Computed values

- Ti-Pt-Al compound Ti$_{6}$Pt$_{7}$Al$_{16}$ (space group Fm-3m): r2SCAN reflection dip wavelength λ$_{dip}$ 720 nm, R at the reflectance dip 48 %
- SrAg4Al6 (space group P-6m2): r2SCAN reflection dip wavelength λ$_{dip}$ 480 nm, R at the reflectance dip 62 %
- TiTaTe4 (space group C2/m): r²SCAN+rVV10 reflection dip wavelength λ$_{dip}$ 560 nm, R at the reflectance dip 29 %
- Pd-Cd-In compound Pd$_{3}$Cd$_{2}$In$_{2}$ (space group R-3m): r2SCAN reflection dip wavelength λ$_{dip}$ 410 nm, R at the reflectance dip 37 %
- HfAu3 (space group I4/mmm): r2SCAN reflection dip wavelength λ$_{dip}$ 420 nm, R at the reflectance dip 37 %
- silver magnesium indium telluride (Ag$_{2}$MgInTe$_{4}$) (space group I-4): r²SCAN+rVV10 reflection dip wavelength λ$_{dip}$ 420 nm, R at the reflectance dip 21 %
- Y-Ta-Ru compound Y$_{3}$TaRu$_{4}$ (space group P4/mmm): r2SCAN reflection dip wavelength λ$_{dip}$ 440 nm, R at the reflectance dip 43 %
- face-centered cubic Pr: r2SCAN reflection dip wavelength λ$_{dip}$ 450 nm, R at the reflectance dip 60 %
- manganese cobalt germanide (Mn$_{3}$Co$_{4}$Ge) (space group I4/mmm): r2SCAN reflection dip wavelength λ$_{dip}$ 720 nm, R at the reflectance dip 36 %
- Y-Mg-Rh compound Y$_{6}$MgRh$_{2}$ (space group Immm): r2SCAN reflection dip wavelength λ$_{dip}$ 720 nm, R at the reflectance dip 53 %
- Ba-Sr-In-Al compound Ba$_{2}$Sr$_{3}$InAl$_{5}$ (space group P-6m2): r2SCAN reflection dip wavelength λ$_{dip}$ 480 nm, R at the reflectance dip 45 %
- Sr-Pd-Bi compound SrPdBi (space group P6$_{3}$/mmc): r²SCAN+rVV10 reflection dip wavelength λ$_{dip}$ 390 nm, R at the reflectance dip 22 %
- La-Ru-Ga compound LaRuGa$_{4}$ (space group Pmma): r2SCAN reflection dip wavelength λ$_{dip}$ 670 nm, R at the reflectance dip 52 %
- indium selenide (InSe$_{2}$) (space group Cmcm): r2SCAN reflection dip wavelength λ$_{dip}$ 570 nm, R at the reflectance dip 31 %
- gold titanium sulfide (AuTiS$_{2}$) (space group R-3m): r2SCAN reflection dip wavelength λ$_{dip}$ 440 nm, R at the reflectance dip 26 %
- V3Zn3C (space group Fd-3m): r2SCAN reflection dip wavelength λ$_{dip}$ 530 nm, R at the reflectance dip 47 %
- Ca-Ag-Au compound Ca$_{4}$Ag$_{2}$Au (space group R-3m): r2SCAN reflection dip wavelength λ$_{dip}$ 480 nm, R at the reflectance dip 42 %
- rhodium palladium indium boride (Rh$_{2}$PdInB) (space group P4/mmm): r2SCAN reflection dip wavelength λ$_{dip}$ 560 nm, R at the reflectance dip 53 %
- fluorite-type AuGa$_{2}$: r2SCAN reflection dip wavelength λ$_{dip}$ 610 nm, R at the reflectance dip 55 %
- Mg-Ta-Al compound Mg$_{3}$Ta$_{2}$Al$_{18}$ (space group Fd-3m): r2SCAN reflection dip wavelength λ$_{dip}$ 520 nm, R at the reflectance dip 65 %
- Y-Rh-Au compound Y$_{6}$Rh$_{5}$Au (space group Cmmm): r2SCAN reflection dip wavelength λ$_{dip}$ 460 nm, R at the reflectance dip 35 %
- Ca-V-Ir compound Ca$_{2}$VIr$_{3}$ (space group P6$_{3}$/mmc): r2SCAN reflection dip wavelength λ$_{dip}$ 410 nm, R at the reflectance dip 48 %
- Cu-Ag-Au-Zn compound CuAgAu$_{4}$Zn$_{2}$ (space group R-3m): r2SCAN reflection dip wavelength λ$_{dip}$ 440 nm, R at the reflectance dip 47 %
- Y-Rh-In compound Y$_{6}$Rh$_{5}$In (space group Immm): r2SCAN reflection dip wavelength λ$_{dip}$ 460 nm, R at the reflectance dip 36 %